Calculated properties

Compound & Space group & Theory & m_spin(Eu) [Bohr magnetons] \\
\hline
Eu3S4 & I-43d, No. 220 & HSE & 6.38 \\
LiEuPSe4 & Ama2, No. 40 & PBE+D3 & 6.74 \\